Computed values

* Ir<sub>3</sub>NbLa<sub>2</sub>Ge<sub>4</sub> in P-4m2, no. 115: r²SCAN computed band gap with spin-orbit coupling 0.00 eV
* Pb<sub>3</sub>Ba<sub>9</sub>N<sub>2</sub> in P-3m1, no. 164: r²SCAN computed band gap with spin-orbit coupling 0.00 eV
* SnLa<sub>2</sub>Te in R-3m, no. 166: r²SCAN+rVV10 computed band gap with spin-orbit coupling 0.00 eV
* PtRh<sub>2</sub>Mg<sub>6</sub> in P4<sub>2</sub>/mnm, no. 136: r²SCAN computed band gap with spin-orbit coupling 0.00 eV
* Sn<sub>3</sub>Rh<sub>9</sub>Y<sub>3</sub>P<sub>2</sub> in P-62m, no. 189: r²SCAN computed band gap with spin-orbit coupling 0.00 eV
* YPt3Si2 in C2/m: r²SCAN computed band gap with spin-orbit coupling 0.00 eV
* CaPtAu in Imma: r²SCAN computed band gap with spin-orbit coupling 0.00 eV
* ZnGe<sub>x</sub>Si<sub>1−x</sub>As<sub>2</sub> (x = 0.75) in I-42d, no. 122, random mixed crystal: HSE06 computed band gap with spin-orbit coupling 1.19 eV
* Ca2RhIrSn4 in Amm2: r²SCAN computed band gap with spin-orbit coupling 0.00 eV
* IrKP in P4/nmm, no. 129: r²SCAN+rVV10 computed band gap with spin-orbit coupling 0.00 eV
* InAu<sub>3</sub>Ba<sub>2</sub>Sb<sub>4</sub> in P-4m2, no. 115: r²SCAN+rVV10 computed band gap with spin-orbit coupling 0.00 eV
* In<sub>3</sub>AuPd<sub>2</sub>Mg<sub>3</sub> in P-62m, no. 189: r²SCAN computed band gap with spin-orbit coupling 0.00 eV
* IrNi<sub>7</sub>Co<sub>4</sub> in P-1, no. 2: r²SCAN computed band gap with spin-orbit coupling 0.00 eV
* Ta<sub>2</sub>Ag<sub>2</sub>O<sub>7</sub> in Fd-3m, no. 227: r²SCAN computed band gap with spin-orbit coupling 0.00 eV
* Au<sub>2</sub>Mn<sub>4</sub>CN in P-3m1, no. 164: r²SCAN computed band gap with spin-orbit coupling 0.00 eV
* La6NiIr2 in P21/c: r²SCAN computed band gap with spin-orbit coupling 0.00 eV